First-principles data

Ag₇Ca₂ (No. 63)
functional: DFT (r2SCAN)
electronic density of states at the Fermi level N(E_F): 0.34 per eV per atom

NbIrSr₂O₆ (No. 12)
functional: DFT (r2SCAN)
remark: without LO-TO splitting
highest-frequency Γ mode without LO–TO splitting: 812 cm⁻¹

BiIn₂Mg (No. 123)
functional: r2SCAN+rVV10
bare conduction-electron plasma energy E_p: 7.66 eV
energy of the lowest plasmon mode: 11.73 eV
plasmonic FOM (−Re ε/Im ε) at 633 nm: 0.67
solar absorptance at zero transmittance: 23 %
daylight transmittance of a 10 nm film: 14 %
width of the energy range where the principal components of Re ε differ in sign: 0.00 eV

CaCu5-type Pt₅Sr, under biaxial strain of -1.2% in the (101̄0) plane
functional: CHGNet 0.3.0 (machine-learned potential)
remark: without LO-TO splitting
highest-frequency Γ mode without LO–TO splitting: 182 cm⁻¹